At the HSE06 with spin-orbit coupling where it matters, averaged at 300 K level, CdSiN2 [Pna21] (carriers: holes) shows an average hole effective mass (HSE06) of 1.07 m_0.

According to HSE06 with spin-orbit coupling where it matters, averaged at 300 K, over all directions, KBi5S8 [Cm, no. 8] has an average hole effective mass (HSE06) of 1.11 m_0.